Simulation summary

compound  symmetry  case  functional  remark  result
ZnGaAsS  R3m  As vacancy  r²SCAN with HSE06 band edges  further charges may be stable  (0/+) level relative to the valence band maximum 0.75 eV; (0/+) level's depth below the conduction band minimum 1.17 eV; (-/0) level relative to the valence band maximum 0.78 eV; (-/0) level's depth below the conduction band minimum 1.14 eV; (2-/-) level relative to the valence band maximum 1.68 eV; (2-/-) level's depth below the conduction band minimum 0.24 eV
tetragonal Hf2RuPdBi2  No. 122  H interstitial defect  r²SCAN with HSE06 band edges  -  (0/+) level relative to the valence band maximum 0.55 eV; (0/+) level's depth below the conduction band minimum 0.00 eV
orthorhombic MgCd2S3  No. 44  antisite Cd on the S sublattice, 2b position, fractional coordinates 0, 0.5, 0.27  DD-RSH-CAM  -  (3+/4+) level relative to the valence band maximum 0.79 eV; (3+/4+) level's depth below the conduction band minimum 2.72 eV; (2+/3+) level relative to the valence band maximum 0.84 eV; (2+/3+) level's depth below the conduction band minimum 2.67 eV
orthorhombic AgCuS  No. 62  Co on the Cu site  HSE06 hybrid DFT  -  (0/+) level relative to the valence band maximum 0.24 eV; (0/+) level's depth below the conduction band minimum 0.98 eV
GaN  -  defect pair of Li on the Ga site and Al on the Ga site  r2SCAN meta-GGA  -  (0/+) level relative to the valence band maximum -0.18 eV; (-/0) level relative to the valence band maximum 0.25 eV; (2-/-) level relative to the valence band maximum 0.71 eV
CdTe  -  antisite Cd on the Te sublattice  r²SCAN+rVV10 with HSE06 band edges  further charges may be stable  (0/2+) level relative to the valence band maximum 0.87 eV; (0/2+) level's depth below the conduction band minimum 0.71 eV
orthorhombic CdZnS2  No. 26  Cd-site vacancy  HSE06 hybrid DFT  further charges may be stable  (0/2+) level relative to the valence band maximum 0.77 eV; (0/2+) level's depth below the conduction band minimum 1.85 eV; (2-/0) level relative to the valence band maximum 1.04 eV; (2-/0) level's depth below the conduction band minimum 1.58 eV
CaBi2O4  C2/m  O vacancy, site 4i at 0.37 0 0.04  DD-RSH-CAM  further charges may be stable  (0/2+) level relative to the valence band maximum 3.04 eV; (0/2+) level's depth below the conduction band minimum 0.76 eV